First-principles data

Formula, Space group, Case, Functional, Remark, Result
(011)-oriented Ga₂CaS₄ surface, Fddd, "terminated by S over 3 S, from the bulk band edges", DFT-HSE06, -, conduction band minimum below the vacuum level 3.7 eV
Ga₂Ni₂Mn, P3̄m1, -, DFT-r2SCAN, -, magnetic moment 0.8 μB per atom
film of In (101) on Y₂SiO₅ (001) (X2 oxyorthosilicate type), -, -, r2SCAN+rVV10, this method failed a lab check: a work of adhesion's change between two substrates, ideal work of separation 0.77 J/m²; metal–substrate work of adhesion W_a (not exceeding 2σ_metal) 0.77 J/m²; wetting angle θ 60 degrees
K2LaNpO6, Fm-3m, -, DFT-r2SCAN, -, occupation n_6d per Np atom 1.8; occupied Np 6d band centre relative to the VBM -2.96 eV; occupation n_5f per Np atom 3.5; occupied Np 5f band centre relative to the VBM -1.90 eV; occupation n_2p per O atom 4.6; occupied O 2p band centre relative to the VBM -1.73 eV
AuPt₉Ni₂, P4/mmm, -, DFT-r2SCAN, -, occupation n_3d per Ni atom 8.7; barycentre of the filled part of the Ni 3d band referenced to the Fermi energy -2.03 eV; occupation n_5d per Pt atom 9.0; barycentre of the filled part of the Pt 5d band referenced to the Fermi energy -3.42 eV; occupation n_5d per Au atom 9.6; barycentre of the filled part of the Au 5d band referenced to the Fermi energy -4.50 eV
CdTlK₂Cl₅, Immm, -, r2SCAN+rVV10, -, calculated band gap 4.3 eV
La₂O₃, R3̄c, -, DFT-r2SCAN, -, magnetic moment 0.0 μB per atom
cristobalite-like GeSe2, I-42d, N on Se's site, DFT-HSE06, further charges may be stable, 300 K emission peak width (FWHM) for capture of a CBM electron by the 0 charge state 0.42 eV
(110)-oriented Ni₃PtCo surface, I4mm, 7.3 Å film, DFT-r2SCAN, -, magnetic moment 0.9 μB per atom
SnPtSe₄, C2/m, at 600 K, r2SCAN+rVV10, -, median free path of the heat carriers 41 nm; median speed of heat-carrying phonons 2.4 km s⁻¹; median relaxation time of heat-carrying phonons 15 ps
RuRb₂O₂F₄, C2/m, -, DFT-r2SCAN, -, first-neighbor distance r(Ru–O) 1.71 angstrom; first-neighbor distance r(Ru–F) 1.98 angstrom; first-neighbor distance r(Rb–F) 2.94 angstrom
Al₂Sr₂BaAs₄, C2/m, -, r2SCAN+rVV10, -, electron band mass 0.34 mₑ